crystal	space group	functional	result
beta-manganese(IV) oxide	-	r2SCAN+U	unit cell volume (6 atoms) 55.44 Å³
Sn3HfO8	P2/m	PET-MAD-S 1.6 (machine-learned potential)	unit cell volume 146.4 Å³; number of formula units Z 1
La6In2NO	Fm-3m	LDA	unit cell volume (40 atoms) 994.7 Å³
AlSi2P5	Pmmn	r2SCAN	unit cell volume 321.1 Å³; number of atoms in the cell 16